Computed values

When Ni82Co12P6 glass is calculated with r2SCAN meta-GGA (remark: a learned potential made the glass; some cells are partly ordered), the vibrational entropy at 300 K is 3.64 k_B per atom and the zero-point energy per atom is 36.7 meV atom⁻¹. We ran r2SCAN+rVV10 on amorphous 57.8HfO2-26.6SiO2-9.2Lu2O3-6.4Al2O3 (mol%) (remark: a learned potential made the glass) and found that its vibrational entropy at 300 K is 2.25 k_B per atom and its zero-point energy per atom is 77.3 meV atom⁻¹.